Q: What does PBE give for CaGa2P2 (R-3m)?
A: The formation energy is -0.70 eV per atom.

Q: What does PBE give for AcPb2Pt2 (I4/mmm, no. 139)?
A: The formation energy is -0.56 eV per atom.

Task: estimate the r²SCAN result for Ru9V2W (R3m, no. 160).
Answer: formation energy -0.09 eV per atom

Q: What does HSE06 give for As4CuGaSi2 (I-42m, no. 121)?
A: The formation energy is -0.18 eV per atom.

Q: What does r²SCAN give for Co2H9Rb3 (P-3m1, no. 164)?
A: The formation energy is -0.13 eV per atom.

Task: estimate the LAK result for zinc-blende SeZn.
Answer: formation energy -0.91 eV per atom
When it is measured, the formation enthalpy is -163 kJ/mol (298 K).

Task: estimate the r²SCAN result for Ni2FeGa (Fm-3m).
Answer: formation energy -0.23 eV per atom

Q: What does r²SCAN give for MgPd2Sb (Fm-3m)?
A: The formation energy is -0.59 eV per atom.

Task: estimate the PBEsol result for CdO6Sb2 (P63/mcm, no. 193).
Answer: formation energy -1.38 eV per atom

Task: estimate the r²SCAN result for CdCsLiSe2 (I-4m2, no. 119).
Answer: formation energy -1.25 eV per atom

Task: estimate the r²SCAN result for AlF7GaNa (Imma, no. 74).
Answer: formation energy -3.32 eV per atom

Task: estimate the r2SCAN+rVV10 result for AgAlTe2 (P-4m2, no. 115).
Answer: formation energy -0.37 eV per atom

Q: What does PET-MAD-S 1.6 (machine-learned potential) give for MoWC2 (R-3m)?
A: The formation energy is 0.17 eV per atom.

Q: What does HSE06 give for GeN2Zn (I-42d, no. 122)?
A: The formation energy is -0.25 eV per atom.

Task: estimate the r²SCAN result for Au2GeS3 (Cmc21, no. 36).
Answer: formation energy -0.21 eV per atom

Task: estimate the r2SCAN+rVV10 result for ScAlF6 (R-3).
Answer: formation energy -4.10 eV per atom

Q: What does r²SCAN give for BaO3Pb (Pnma, no. 62)?
A: The formation energy is -1.92 eV per atom.

Q: What does r2SCAN+rVV10 give for Br9Cs3Sc2 (R3m, no. 160)?
A: The formation energy is -2.08 eV per atom.

Task: estimate the optB88-vdW result for Te8TiZr3 (P2/m, no. 10).
Answer: formation energy -0.90 eV per atom

Q: What does r²SCAN give for KMn2SbTe (I4mm)?
A: The formation energy is -0.66 eV per atom.

Task: estimate the MACE-MPA-0 (machine-learned potential) result for C2GeW (P-4m2, no. 115).
Answer: formation energy 0.54 eV per atom

Q: What does r²SCAN give for BeCoIrSi (F-43m, no. 216)?
A: The formation energy is -0.60 eV per atom.

Task: estimate the r2SCAN+rVV10 result for LaNaOs4P4 (P4/mmm, no. 123).
Answer: formation energy -0.63 eV per atom

Q: What does PBE0 give for BrFYb (P4/nmm, no. 129)?
A: The formation energy is -3.08 eV per atom.